Simulation summary

| Crystal | Symmetry | Method | Result |
|---|---|---|---|
| ScZr2Zn | Immm | r2SCAN | Drude plasma frequency 3.65 eV; square root of the mean-square Fermi velocity 3.47 ×10⁵ m/s; interconnect figure of merit ρλ 14.1 ×10⁻¹⁶ Ω m²; lowest plasma frequency ω_p 2.97 eV; largest principal plasma frequency 4.33 eV; ρ_0λ along the best axis 10.4 ×10⁻¹⁶ Ω m² |
| ScHfN | P3m1 | r2SCAN | Drude plasma frequency 3.26 eV; square root of the mean-square Fermi velocity 3.77 ×10⁵ m/s; interconnect figure of merit ρλ 18.5 ×10⁻¹⁶ Ω m²; lowest plasma frequency ω_p 2.37 eV; largest principal plasma frequency 3.62 eV; ρ_0λ along the best axis 15.2 ×10⁻¹⁶ Ω m² |
| TaPd2Zn | P4/mmm | r2SCAN | Drude plasma frequency 5.92 eV; square root of the mean-square Fermi velocity 6.61 ×10⁵ m/s; interconnect figure of merit ρλ 9.84 ×10⁻¹⁶ Ω m²; lowest plasma frequency ω_p 5.76 eV; largest principal plasma frequency 6.00 eV; ρ_0λ along the best axis 9.24 ×10⁻¹⁶ Ω m² |
| LaRh6Ge3Sb | P-6m2 | r2SCAN | Drude plasma frequency 3.25 eV; square root of the mean-square Fermi velocity 4.14 ×10⁵ m/s; interconnect figure of merit ρλ 20.7 ×10⁻¹⁶ Ω m²; lowest plasma frequency ω_p 2.98 eV; largest principal plasma frequency 3.73 eV; ρ_0λ along the best axis 16.1 ×10⁻¹⁶ Ω m² |
| Zr2As3Se | P4mm | r2SCAN | Drude plasma frequency 4.79 eV; square root of the mean-square Fermi velocity 8.88 ×10⁵ m/s; interconnect figure of merit ρλ 21.8 ×10⁻¹⁶ Ω m²; lowest plasma frequency ω_p 1.24 eV; largest principal plasma frequency 5.80 eV; ρ_0λ along the best axis 15.1 ×10⁻¹⁶ Ω m² |
| FeRhSe2 | P-4m2 | r2SCAN+rVV10 | Drude plasma frequency 2.21 eV; square root of the mean-square Fermi velocity 3.19 ×10⁵ m/s; interconnect figure of merit ρλ 33.8 ×10⁻¹⁶ Ω m²; lowest plasma frequency ω_p 0.67 eV; largest principal plasma frequency 2.67 eV; ρ_0λ along the best axis 23.7 ×10⁻¹⁶ Ω m² |
| Sr3RhCu | P21/m | r2SCAN | Drude plasma frequency 2.74 eV; square root of the mean-square Fermi velocity 4.93 ×10⁵ m/s; interconnect figure of merit ρλ 33.8 ×10⁻¹⁶ Ω m²; lowest plasma frequency ω_p 2.13 eV; largest principal plasma frequency 3.41 eV; ρ_0λ along the best axis 23.4 ×10⁻¹⁶ Ω m² |
| Ba8RhAu2Sn | P2/m | r2SCAN | Drude plasma frequency 1.57 eV; square root of the mean-square Fermi velocity 2.31 ×10⁵ m/s; interconnect figure of merit ρλ 51.4 ×10⁻¹⁶ Ω m²; lowest plasma frequency ω_p 1.51 eV; largest principal plasma frequency 1.61 eV; ρ_0λ along the best axis 48.6 ×10⁻¹⁶ Ω m² |
| Ti6CuC4 | Cmcm | r2SCAN | Drude plasma frequency 2.48 eV; square root of the mean-square Fermi velocity 2.71 ×10⁵ m/s; interconnect figure of merit ρλ 23.3 ×10⁻¹⁶ Ω m²; lowest plasma frequency ω_p 1.72 eV; largest principal plasma frequency 3.18 eV; ρ_0λ along the best axis 15.0 ×10⁻¹⁶ Ω m² |
| V4Mo5 | C2/m | r2SCAN | Drude plasma frequency 5.84 eV; square root of the mean-square Fermi velocity 5.85 ×10⁵ m/s; interconnect figure of merit ρλ 9.05 ×10⁻¹⁶ Ω m²; lowest plasma frequency ω_p 5.59 eV; largest principal plasma frequency 6.22 eV; ρ_0λ along the best axis 8.16 ×10⁻¹⁶ Ω m² |
| LaPt4Zn6 | P-6m2 | r2SCAN | Drude plasma frequency 3.97 eV; square root of the mean-square Fermi velocity 6.07 ×10⁵ m/s; interconnect figure of merit ρλ 19.7 ×10⁻¹⁶ Ω m²; lowest plasma frequency ω_p 2.94 eV; largest principal plasma frequency 5.48 eV; ρ_0λ along the best axis 10.7 ×10⁻¹⁶ Ω m² |
| Ti5GeSb3 | P63/mcm | r2SCAN | Drude plasma frequency 2.33 eV; square root of the mean-square Fermi velocity 2.48 ×10⁵ m/s; interconnect figure of merit ρλ 24.8 ×10⁻¹⁶ Ω m²; lowest plasma frequency ω_p 2.13 eV; largest principal plasma frequency 2.70 eV; ρ_0λ along the best axis 18.9 ×10⁻¹⁶ Ω m² |
| TiRhPdGe | I-4m2 | r2SCAN | Drude plasma frequency 2.96 eV; square root of the mean-square Fermi velocity 2.71 ×10⁵ m/s; interconnect figure of merit ρλ 17.4 ×10⁻¹⁶ Ω m²; lowest plasma frequency ω_p 2.95 eV; largest principal plasma frequency 2.99 eV; ρ_0λ along the best axis 16.0 ×10⁻¹⁶ Ω m² |
| CoCr4Te8 | P-3m1 | r2SCAN | Drude plasma frequency 2.01 eV; square root of the mean-square Fermi velocity 3.52 ×10⁵ m/s; interconnect figure of merit ρλ 45.5 ×10⁻¹⁶ Ω m²; lowest plasma frequency ω_p 1.78 eV; largest principal plasma frequency 2.11 eV; ρ_0λ along the best axis 41.6 ×10⁻¹⁶ Ω m² |
| La6C2NS3 | C2/m | r2SCAN | Drude plasma frequency 2.84 eV; square root of the mean-square Fermi velocity 5.96 ×10⁵ m/s; interconnect figure of merit ρλ 36.8 ×10⁻¹⁶ Ω m²; lowest plasma frequency ω_p 2.68 eV; largest principal plasma frequency 3.04 eV; ρ_0λ along the best axis 32.2 ×10⁻¹⁶ Ω m² |
| Yb2Ni7 | R-3m | r2SCAN | Drude plasma frequency 2.84 eV; square root of the mean-square Fermi velocity 1.54 ×10⁵ m/s; interconnect figure of merit ρλ 14.5 ×10⁻¹⁶ Ω m²; lowest plasma frequency ω_p 2.44 eV; largest principal plasma frequency 3.02 eV; ρ_0λ along the best axis 13.7 ×10⁻¹⁶ Ω m² |
| WPt | Pmma | r2SCAN | Drude plasma frequency 5.14 eV; square root of the mean-square Fermi velocity 5.11 ×10⁵ m/s; interconnect figure of merit ρλ 10.6 ×10⁻¹⁶ Ω m²; lowest plasma frequency ω_p 3.13 eV; largest principal plasma frequency 6.56 eV; ρ_0λ along the best axis 7.58 ×10⁻¹⁶ Ω m² |
| V4NiRu5 | P4/mmm | r2SCAN | Drude plasma frequency 3.33 eV; square root of the mean-square Fermi velocity 2.65 ×10⁵ m/s; interconnect figure of merit ρλ 13.2 ×10⁻¹⁶ Ω m²; lowest plasma frequency ω_p 2.35 eV; largest principal plasma frequency 3.73 eV; ρ_0λ along the best axis 10.5 ×10⁻¹⁶ Ω m² |
| Ti5Fe4Ni | P4/mmm | r2SCAN | Drude plasma frequency 3.80 eV; square root of the mean-square Fermi velocity 3.90 ×10⁵ m/s; interconnect figure of merit ρλ 14.1 ×10⁻¹⁶ Ω m²; lowest plasma frequency ω_p 3.34 eV; largest principal plasma frequency 4.01 eV; ρ_0λ along the best axis 12.4 ×10⁻¹⁶ Ω m² |
| Y4GaBi | C2/c | r2SCAN | Drude plasma frequency 1.76 eV; square root of the mean-square Fermi velocity 2.28 ×10⁵ m/s; interconnect figure of merit ρλ 41.6 ×10⁻¹⁶ Ω m²; lowest plasma frequency ω_p 1.30 eV; largest principal plasma frequency 2.15 eV; ρ_0λ along the best axis 36.2 ×10⁻¹⁶ Ω m² |
| NbRh3Zn2 | Cmmm | r2SCAN | Drude plasma frequency 2.24 eV; square root of the mean-square Fermi velocity 3.19 ×10⁵ m/s; interconnect figure of merit ρλ 35.7 ×10⁻¹⁶ Ω m²; lowest plasma frequency ω_p 1.90 eV; largest principal plasma frequency 2.45 eV; ρ_0λ along the best axis 31.1 ×10⁻¹⁶ Ω m² |
| KAu4In2 | I4/mcm | r2SCAN | Drude plasma frequency 5.11 eV; square root of the mean-square Fermi velocity 9.31 ×10⁵ m/s; interconnect figure of merit ρλ 18.7 ×10⁻¹⁶ Ω m²; lowest plasma frequency ω_p 4.01 eV; largest principal plasma frequency 6.79 eV; ρ_0λ along the best axis 11.0 ×10⁻¹⁶ Ω m² |
| Fe3Ni4Pt4 | Immm | r2SCAN | Drude plasma frequency 5.44 eV; square root of the mean-square Fermi velocity 4.48 ×10⁵ m/s; interconnect figure of merit ρλ 9.94 ×10⁻¹⁶ Ω m²; lowest plasma frequency ω_p 4.58 eV; largest principal plasma frequency 6.60 eV; ρ_0λ along the best axis 5.79 ×10⁻¹⁶ Ω m² |
| La3YBi4 | Cmmm | r2SCAN+rVV10 | Drude plasma frequency 1.21 eV; square root of the mean-square Fermi velocity 4.58 ×10⁵ m/s; interconnect figure of merit ρλ 161 ×10⁻¹⁶ Ω m²; lowest plasma frequency ω_p 1.15 eV; largest principal plasma frequency 1.30 eV; ρ_0λ along the best axis 142 ×10⁻¹⁶ Ω m² |
| Pt8Ge2B | C2/m | r2SCAN | Drude plasma frequency 3.47 eV; square root of the mean-square Fermi velocity 4.47 ×10⁵ m/s; interconnect figure of merit ρλ 20.3 ×10⁻¹⁶ Ω m²; lowest plasma frequency ω_p 3.08 eV; largest principal plasma frequency 3.84 eV; ρ_0λ along the best axis 17.6 ×10⁻¹⁶ Ω m² |
| Co2ZnSn | Fm-3m | r2SCAN | Drude plasma frequency 4.53 eV; square root of the mean-square Fermi velocity 5.13 ×10⁵ m/s; interconnect figure of merit ρλ 13.2 ×10⁻¹⁶ Ω m² |
| CaLa2Pt | R3m | r2SCAN | Drude plasma frequency 1.64 eV; square root of the mean-square Fermi velocity 2.50 ×10⁵ m/s; interconnect figure of merit ρλ 48.8 ×10⁻¹⁶ Ω m²; lowest plasma frequency ω_p 1.29 eV; largest principal plasma frequency 1.79 eV; ρ_0λ along the best axis 42.1 ×10⁻¹⁶ Ω m² |
| MgMnSb | Pnma | r2SCAN | Drude plasma frequency 2.15 eV; square root of the mean-square Fermi velocity 2.76 ×10⁵ m/s; interconnect figure of merit ρλ 35.6 ×10⁻¹⁶ Ω m²; lowest plasma frequency ω_p 1.45 eV; largest principal plasma frequency 2.76 eV; ρ_0λ along the best axis 25.3 ×10⁻¹⁶ Ω m² |
| MgIr4Zn2Ge | P4/mmm | r2SCAN | Drude plasma frequency 6.54 eV; square root of the mean-square Fermi velocity 10.1 ×10⁵ m/s; interconnect figure of merit ρλ 11.8 ×10⁻¹⁶ Ω m²; lowest plasma frequency ω_p 6.07 eV; largest principal plasma frequency 6.77 eV; ρ_0λ along the best axis 11.0 ×10⁻¹⁶ Ω m² |
| FeNi12Sb3 | P4/mmm | r2SCAN | Drude plasma frequency 2.99 eV; square root of the mean-square Fermi velocity 2.11 ×10⁵ m/s; interconnect figure of merit ρλ 13.9 ×10⁻¹⁶ Ω m²; lowest plasma frequency ω_p 2.64 eV; largest principal plasma frequency 3.15 eV; ρ_0λ along the best axis 12.4 ×10⁻¹⁶ Ω m² |
| Ca12MgZn5 | Immm | r2SCAN | Drude plasma frequency 2.79 eV; square root of the mean-square Fermi velocity 3.18 ×10⁵ m/s; interconnect figure of merit ρλ 22.0 ×10⁻¹⁶ Ω m²; lowest plasma frequency ω_p 2.31 eV; largest principal plasma frequency 3.36 eV; ρ_0λ along the best axis 15.8 ×10⁻¹⁶ Ω m² |
| Y5GeSe4 | Immm | r2SCAN | Drude plasma frequency 4.36 eV; square root of the mean-square Fermi velocity 6.96 ×10⁵ m/s; interconnect figure of merit ρλ 18.7 ×10⁻¹⁶ Ω m²; lowest plasma frequency ω_p 3.86 eV; largest principal plasma frequency 5.12 eV; ρ_0λ along the best axis 14.5 ×10⁻¹⁶ Ω m² |